Calculated properties

compound	space group	functional	result
CuGeO$_2$	Cm	rev-vdW-DF2	cell volume (Z = 4) 187.6 Å³
Na$_2$Ti$_2$As$_2$O	I4/mmm	PBE+D3	unit-cell volume (Z = 2) 242.6 Å³; volume per atom 17.33 Å³
Zr$_3$TiN$_4$	I4/mmm	r2SCAN+SOC	volume of the conventional unit cell 184.1 Å³; number of formula units Z 2; volume per atom 11.50 Å³
PbSn$_9$O$_{20}$	Cmmm	r2SCAN+rVV10	unit cell volume (60 atoms) 730.8 Å³
HfNb$_2$Mn	Immm	LDA	conventional cell volume (8 atoms) 129.1 Å³
MgCoO2	R-3m	PBEsol	volume of the conventional unit cell (hexagonal axes, Z = 3) 110.1 Å³; volume per atom 9.172 Å³
TaNb$_9$	P4/mmm	r²SCAN	volume of the unit cell 179.9 Å³; number of formula units Z 1; volume per atom 17.99 Å³
LiAlO$_2$	P3m1	MACE-MPA-0 (machine-learned potential)	volume of the conventional unit cell (4 atoms) 41.35 Å³
LaH$_3$	P6$_3$/mmc	SevenNet-0 (machine-learned potential)	conventional cell volume 96.02 Å³; number of formula units Z 2
Sc2CoPdGa4	Amm2	r²SCAN	cell volume V (16 atoms) 257.9 Å³; volume per atom 16.12 Å³
Zn$_3$CdTe$_4$	P6$_3$mc	PBEsol	unit-cell volume 470.0 Å³; number of atoms in the cell 16; volume per atom 29.38 Å³
GaGeP	P3m1	optPBE-vdW	volume of the unit cell 132.6 Å³; number of atoms in the cell 6; volume per atom 22.10 Å³
MnFeCo16	C2/m	r²SCAN	unit cell volume 397.6 Å³; number of atoms in the cell 36; volume per atom 11.04 Å³
La$_3$Nb$_2$Ge$_2$	Cmmm	r²SCAN	unit cell volume (84 atoms) 2192 Å³
Cs2H2SSe	Pm	LDA	cell volume 171.6 Å³; number of formula units Z 1
Sc$_2$BN$_3$	Immm	PET-OMat-S (machine-learned potential)	cell volume V (12 atoms) 118.1 Å³; volume per atom 9.842 Å³
CsGa19Ge17Te18	R3m	r2SCAN+rVV10	unit cell volume (hexagonal axes) 5399 Å³; number of formula units Z 3
WCo$_4$Ga$_3$	P4/mmm	PET-OMat-S (machine-learned potential)	unit cell volume (Z = 1) 97.89 Å³
In$_4$Al$_3$P$_6$As	R3m	PBEsol	unit-cell volume (hexagonal axes) 990.1 Å³; number of atoms in the cell 42
Hf$_5$TiN$_5$	C2/m	PBEsol	unit cell volume (22 atoms) 264.9 Å³
MoPd$_2$	Immm	LDA	unit-cell volume (Z = 2) 85.16 Å³; volume per atom 14.19 Å³
NaIrF$_6$	R-3	BLYP	unit-cell volume (hexagonal axes) 370.7 Å³; number of formula units Z 3
Hf$_2$N	P4$_2$/mnm	r²SCAN	unit-cell volume (6 atoms) 91.52 Å³; volume per atom 15.25 Å³
Al$_4$PSb$_3$	Pmm2	PET-OMAD-S (machine-learned potential)	cell volume 213.0 Å³; number of formula units Z 1; volume per atom 26.62 Å³
BeAl$_2$SiN$_4$	I-42m	r2SCAN+rVV10	unit-cell volume (Z = 2) 149.9 Å³
Li2CaPuS4	I-4m2	r²SCAN	cell volume V 334.9 Å³; number of formula units Z 2
Ba$_2$Cu$_3$AuP$_8$	C2	MACE-MPA-0 (machine-learned potential)	volume of the conventional unit cell 613.8 Å³; number of atoms in the cell 28
diamond cubic Si	-	WC	volume of the unit cell 163.4 Å³; number of atoms in the cell 8
W2AuSe4	Fd-3m	PET-OMat-S (machine-learned potential)	unit cell volume 1248 Å³; number of formula units Z 8
TiNI	Pmmn	PBE	conventional cell volume (6 atoms) 142.3 Å³
PbGaAlTe$_4$	I222	PBE	volume of the unit cell (14 atoms) 460.0 Å³; volume per atom 32.86 Å³
K3SbS3	P213	r2SCAN+rVV10	unit-cell volume (Z = 4) 826.8 Å³